Within r2SCAN+rVV10 with HSE06 band edges, a vertical PtTeSe/PtSSe heterostructure of monolayers is found to have a band offset CBM(PtTeSe) − CBM(PtSSe) of -0.546 eV. arsenene on HgI2 was studied in r2SCAN+rVV10 with HSE06 band edges, where its band offset CBM(arsenene) − CBM(HgI₂) equals 0.281 eV. a vertical MoSi₂N₄/Bi₂Se₃ heterostructure of monolayers was studied in r2SCAN+rVV10 with HSE06 band edges, where its band offset CBM(MoSi₂N₄) − CBM(Bi₂Se₃) equals 1.82 eV. a vertical GaS/GaTe heterostructure of monolayers was studied in r2SCAN+rVV10 with HSE06 band edges, where its band offset CBM(GaS) − CBM(GaTe) equals -0.0179 eV. WSTe on WSeS was studied in r2SCAN+rVV10 with HSE06 band edges, where its band offset CBM(WSTe) − CBM(WSeS) equals 0.966 eV. SnSb2Te4 on GeS was studied in r2SCAN+rVV10 with HSE06 band edges, where its band offset CBM(SnSb₂Te₄) − CBM(GeS) equals -1.30 eV. a vertical HfNI/HfS₂ heterostructure of monolayers was studied in r2SCAN+rVV10 with HSE06 band edges, where its band offset CBM(HfNI) − CBM(HfS₂) equals 1.004 eV. Within r2SCAN+rVV10 with HSE06 band edges, a vertical SnS₂/CdPSe₃ heterostructure of monolayers is found to have a band offset CBM(SnS₂) − CBM(CdPSe₃) of -1.052 eV.